Calculated properties

lecontite (NH4NaSO4·2H2O) | r²SCAN+rVV10 | volume of the unit cell: 627.0 Å³ | number of atoms in the cell: 68
BeHgGe2P4 [Fmm2] | PET-MAD-S 1.6 (machine-learned potential) | volume of the unit cell (Z = 4): 634.9 Å³
niobium vanadium germanide (NbV2Ge) [Ama2] | r²SCAN+D3(BJ) | volume of the unit cell (Z = 4): 229.2 Å³
Rh2CdPb2 [P4/mbm] | r2SCAN | volume of the unit cell (Z = 2): 197.7 Å³
zinc telluride (ZnTe) [P6222] | LDA+U+SOC | volume of the unit cell (Z = 3): 146.8 Å³
mercury zinc telluride (HgZn2Te3) [C2] | Stillinger-Weber (force field) (remark: doubtful) | volume of the unit cell (Z = 2): 339.2 Å³
zinc lanthanum silicide (Zn2LaSi2) [P4/mmm] | PBEsol | volume of the unit cell (Z = 1): 90.61 Å³
Ta6NbWC4N4 [Fmm2] | r2SCAN | volume of the unit cell (Z = 4): 703.5 Å³